{"compound": "ScInTeSe", "space_group": "R3m", "method": "r2SCAN meta-GGA", "V/N [Å3/atom]": 28.2}